Simulation summary

monoclinic Bi1 Rb2 Se4 Y1 (space group #10) (at T = 300 K) was studied in r2SCAN+rVV10, where its frequency below which heat is carried (50%) equals 39 cm-1 and its frequency below which heat is carried (90%) equals 101 cm-1. tetragonal Cs2 Cu1 F6 Hg1 (space group #139) was studied in r²SCAN, where its nearest neighbours (Cu–F) equals 1.91 Å, its nearest neighbours (Hg–F) equals 2.08 Å and its nearest neighbours (Cs–F) equals 3.12 Å. Within PBEsol, orthorhombic Hf1 Sn1 Ti2 (space group #63) (remark: without LO-TO splitting) is found to have a highest zone-center phonon of 270 cm-1. Within PET-MAD-S 1.6 (machine-learned potential), Mo2HfTaC2N2 (space group C2/m) is found to have a shear modulus (Hill average) of 136.4 GPa, a Young's modulus (Hill average) of 351.0 GPa, a highest zone-centre vibration of the computed cell of 663.8 cm⁻¹, a Poisson's ratio (Hill average) of 0.287, a longitudinal speed of sound in a polycrystal of 6.277 km/s and a transverse speed of sound in a polycrystal of 3.433 km/s. orthorhombic Cr1 H7 Mg3 (space group #63) was studied in HSE06, where its calculated least direct gap equals 1.11 eV. Within r²SCAN, monoclinic Au1 Ni1 Sn4 (space group #14) is found to have a calculated band gap of 0.00 eV. Within r²SCAN, orthorhombic B2 Ce1 Os2 (space group #70) (remark: the magnetic order is undecided) is found to have a magnetic moment of 0.10 μB/atom. monoclinic Co2 Fe2 Ni3 (space group #8) (at the lattice parameters of Co$_2$Pd$_2$Ni$_3$) was studied in HSE06, where its density of states within about 0.2 eV of the Fermi level equals 0.293 states/eV per atom, its spin polarisation near the Fermi level equals -18.23 % and its largest spin moment on one atom equals 3.448 μB. Within r²SCAN, BaPt2Ga5 (space group Immm) is found to have a mean Bader basin volume (Ba) of 25.6 Å³, a mean Bader basin volume (Pt) of 24.6 Å³ and a mean Bader basin volume (Ga) of 16.9 Å³. Within r2SCAN+rVV10, monoclinic Ce2 K3 Np1 Se6 (space group #12) is found to have an electron mass (at 3° from the normal to the ab plane) of 3.3 m_e, an electron mass (at 3° from a) of 4.3 m_e and an electron mass (along b) of 4.3 m_e. monoclinic Ca3 Sr4 Zn2 (space group #12) was studied in HSEsol, where its calculated band gap equals 0.00 eV. Within r²SCAN, Gd3MgHO5 (space group Cmc21) (remark: the magnetic order is undecided) is found to have a magnetic moment of 0.70 μB/atom. hexagonal Ca2 Ga3 Ir1 (space group #194) was studied in r²SCAN, where its quadrupole coupling size (Ga) equals 38.2 MHz and its highest NQR line (Ga) equals 19.2 MHz. monoclinic B4 Fe3 V1 (space group #11) was studied in r²SCAN, where its calculated band gap equals 0.00 eV. Within r2SCAN+rVV10, monoclinic La6 Sb5 Se1 (space group #12) is found to have a nearest neighbours (La–Se) of 3.19 Å and a nearest neighbours (La–Sb) of 3.23 Å. Within MACE-MPA-0 (machine-learned potential), Sn2GeSe3 (space group P3m1) (+0.8% biaxial strain in the (11-20) plane) is found to have a lowest optical phonon at the zone centre (negative if imaginary) of 20.00 cm⁻¹.